| compound | symmetry | system | functional | remark | result |
|---|---|---|---|---|---|
| Al2SrSb2O7 | R32, No. 155 | - | r²SCAN | - | electronic permittivity 3.30; ionic permittivity 4.55; refractive index 1.82; birefringence 0.134; reflectance below the gap 0.084; electronic polarisability 20.1 Å³ per formula unit |
| 15R-SiC | R3m | Ru substituting for Si (site 2 of 5), 1 in 20 | r2SCAN+D3(BJ)-ATM | - | substitution energy 4.2 eV |
| SnAg3Ge3SiP6 | I222, No. 23 | (211) surface | r2SCAN+rVV10 | may be polar | surface energy 1.0 J/m2 |
| NiLaSbH2 | P6_3/mmc, No. 194 | - | r²SCAN | - | nearest neighbours (Ni–H) 1.57 Å; nearest neighbours (Ni–Sb) 2.53 Å; nearest neighbours (La–H) 2.61 Å |
| Ta2Hf2C3 | C2/m, No. 12 | - | r²SCAN | - | shear modulus 156 GPa; Young's modulus 383 GPa; Poisson ratio 0.22; density 13.5 g/cm³; hydrostatic bulk modulus 229 GPa; universal anisotropy index 0.24 |
| Al4Ti2Hf | I4/mmm, No. 139 | In(Al), substituted fraction x = 1/16 | r²SCAN | - | density of states within about 0.4 eV of the Fermi level 0.667 states/eV per atom |
| FeCu5Y2Ba4O14 | Cmmm, No. 65 | (130) surface, O-terminated, with O and O beneath | r²SCAN | - | work function 4.2 eV |
| CdHf2N | P6_3/mmc, No. 194 | - | r²SCAN | - | bulk modulus 144 GPa |
| orthorhombic bismuth metasilicate | Cmc2_1, No. 36 | - | r²SCAN | without LO-TO splitting | highest zone-center phonon frequency 1032 cm-1 |
| Zr4GaC2 | Cmcm | - | r²SCAN | - | elongation of the equilibrium shape 1.01; flatness of the equilibrium shape 1.034; share of the equilibrium shape on its main form of face 44 %; mean surface energy of the equilibrium shape 1.94 J/m²; formation energy of a 5 nm particle -0.561 eV per atom; sphericity of the equilibrium shape 0.91 |
| amorphous Ge28S56Se16 | - | - | r2SCAN+rVV10 | a learned potential made the glass; this method failed its lab check; its conductivities tend to be low | Allen-Feldman thermal conductivity at 300 K 0.168 W/(m K); thermal diffusivity at 300 K 0.134 mm²/s |
| luzonite-type InGa3P4 | P-43m | - | LDA | - | theoretical band gap 1.1 eV |
| Ga2In8Ag | Immm, No. 71 | - | r²SCAN | - | mean Bader basin volume (Ag) 22.2 Å³; mean Bader basin volume (In) 25.2 Å³; mean Bader basin volume (Ga) 21.7 Å³ |
| C5H6O2S3Se | P21/c | - | HSE | - | theoretical least direct gap 2.61 eV; theoretical band gap with spin-orbit coupling 2.54 eV |
| ThPm3K3Se8 | R-3m, No. 166 | - | r2SCAN+rVV10 | 4f levels left out | energy above hull 24 meV/atom; density 4.88 g/cm³; formation energy with spin-orbit coupling -2.007 eV/atom |
| Ge4TeSe3 | Pmn2_1, No. 31 | (110) surface, terminated by a half layer of Te, with Ge beneath, from the bulk band edges | r2SCAN+rVV10 | - | surface ionization energy 4.7 eV |